Within r2SCAN, MgVRh in P4/nmm is found to have a mean Bader charge on magnesium atoms of 1.33 e, a mean Bader charge on vanadium atoms of 0.73 e and a mean Bader charge on rhodium atoms of -2.06 e.
Within r2SCAN, Dy3CuGeSe7 in P63 is found to have a mean Bader charge on dysprosium atoms of 1.90 e, a mean Bader charge on copper atoms of 0.27 e, a mean Bader charge on germanium atoms of 1.03 e and a mean Bader charge on selenium atoms of -1.00 e.
CaRh2P2 in I4/mmm was studied in r2SCAN, where its mean Bader charge on calcium atoms equals 1.39 e, its mean Bader charge on rhodium atoms equals -0.29 e and its mean Bader charge on phosphorus atoms equals -0.41 e.
La3Ni2Zn7 in R-3m was studied in r2SCAN, where its mean Bader charge on lanthanum atoms equals 1.16 e, its mean Bader charge on nickel atoms equals -0.48 e and its mean Bader charge on zinc atoms equals -0.36 e.
ZrRhIn in P-62m was studied in r2SCAN, where its mean Bader charge on zirconium atoms equals 1.56 e, its mean Bader charge on rhodium atoms equals -1.48 e and its mean Bader charge on indium atoms equals -0.08 e.
GdYZn2As2O2 in P4mm was studied in r2SCAN, where its mean Bader charge on gadolinium atoms equals 2.05 e, its mean Bader charge on yttrium atoms equals 2.15 e, its mean Bader charge on zinc atoms equals 0.51 e, its mean Bader charge on arsenic atoms equals -1.22 e and its mean Bader charge on oxygen atoms equals -1.40 e.
Within r2SCAN, Sr2CaYS4 in P2/m is found to have a mean Bader charge on strontium atoms of 1.45 e, a mean Bader charge on calcium atoms of 1.48 e, a mean Bader charge on yttrium atoms of 1.90 e and a mean Bader charge on sulfur atoms of -1.57 e.
NH4TiOF3 in Pma2 was studied in r2SCAN+rVV10, where its mean Bader charge on nitrogen atoms equals -1.15 e, its mean Bader charge on hydrogen atoms equals 0.51 e, its mean Bader charge on titanium atoms equals 2.46 e, its mean Bader charge on oxygen atoms equals -1.14 e and its mean Bader charge on fluorine atoms equals -0.73 e.